First-principles data

compound & space group & system & theory & remark & result \\
\hline
monoclinic Ag$_{2}$HgSnSe$_{3}$S & Cm & Vac$_{Se}$, 2a site (0.65, 0, 0.22), most favorable growth conditions for the defect & r2SCAN+rVV10 with HSE06 band edges & further charges may be stable & defect formation energy ΔH$_{D}$,q (q = +2, E$_{F}$ = E$_{V}$) 0.99 eV; defect formation energy ΔH$_{D}$,q (q = 0, E$_{F}$ = E$_{V}$) 1.39 eV \\
rhombohedral La$_{2}$MgGeO$_{6}$ & R$\bar{3}$ & Zr$_{La}$, optimal growth conditions for forming the defect & r2SCAN with HSE06 band edges & - & defect formation energy ΔH$_{D}$,q (q = +1, E$_{F}$ = E$_{V}$) -1.34 eV; defect formation energy ΔH$_{D}$,q (q = 0, E$_{F}$ = E$_{V}$) 3.61 eV; defect formation energy ΔH$_{D}$,q (q = -1, E$_{F}$ = E$_{V}$) 8.95 eV; defect formation energy ΔH$_{D}$,q (q = -2, E$_{F}$ = E$_{V}$) 14.51 eV; defect formation energy ΔH$_{D}$,q (q = -3, E$_{F}$ = E$_{V}$) 20.15 eV \\
BaCaMgAsP & Cmc21 & Mg vacancy, in the growth that favours it most & r2SCAN+rVV10 with HSE06 band edges & further charges may be stable & defect formation energy ΔH$_{D}$,q (q = +4, E$_{F}$ = E$_{V}$) 2.16 eV; defect formation energy ΔH$_{D}$,q (q = +3, E$_{F}$ = E$_{V}$) 2.17 eV; defect formation energy ΔH$_{D}$,q (q = +2, E$_{F}$ = E$_{V}$) 2.30 eV; defect formation energy ΔH$_{D}$,q (q = +1, E$_{F}$ = E$_{V}$) 2.76 eV; defect formation energy ΔH$_{D}$,q (q = -2, E$_{F}$ = E$_{V}$) 2.67 eV \\
orthorhombic SrSc$_{2}$S$_{4}$ & Pnma & Sc$_{Sr}$, optimal growth conditions for forming the defect & r2SCAN with HSE06 band edges & further charges may be stable & defect formation energy ΔH$_{D}$,q (q = +1, E$_{F}$ = E$_{V}$) -0.69 eV; defect formation energy ΔH$_{D}$,q (q = 0, E$_{F}$ = E$_{V}$) 1.20 eV; defect formation energy ΔH$_{D}$,q (q = -1, E$_{F}$ = E$_{V}$) 4.14 eV \\